Q: What does HSE06 + spin-orbit coupling give for tetragonal AlIn₂Sb₃ [#119]?
A: The undoped Seebeck coefficient α at 600 K (scattering rate ∝ DOS) is -596 μV/K and the undoped Seebeck coefficient α at 900 K (scattering rate ∝ DOS) is -400 μV/K.

Q: What does DFT (r2SCAN) give for rhombohedral SrLi₂In₂P₂ [#166]?
A: The calculated energy band gap is 0.00 eV.

Task: estimate the HSE06 + spin-orbit coupling result for hole transport in rhombohedral Ag₃SF [#146].
Answer: thermopower at 600 K for a doping level of 1e+18 cm⁻³ 732 μV/K, thermopower at 600 K for a doping level of 1e+19 cm⁻³ 533 μV/K, thermopower at 600 K for a doping level of 1e+20 cm⁻³ 337 μV/K and thermopower at 600 K for a doping level of 1e+21 cm⁻³ 156 μV/K

Q: What does DFT (r2SCAN) give for LuAg(SO4)2 [P21/m]?
A: The energy above the convex hull is 0.0 meV per atom, the energy of cohesion is 4.90 eV per atom and the ρ is 5.00 g/cm³.